At the r2SCAN level, a He_i center in B1 SY (remark: in a cell of 16 atoms) shows a binding energy of one added He atom of -1.81 eV and a volume that one added He atom takes up of 8.0 Å³.